r2SCAN meta-GGA gives the (001) surface plane of Cu<sub>4</sub>FeS<sub>4</sub> in #121 an adsorption energy of O by r2SCAN of 2.292 eV.